Task: estimate the r2SCAN result for Sc$_{2}$PbC MAX phase.
Answer: net spin moment 0.00 μB/atom

Q: What does r2SCAN give for LiYAl$_{2}$ (Fm-3m, #225)?
A: The ΔE$_{f}$ is -0.23 eV atom⁻¹.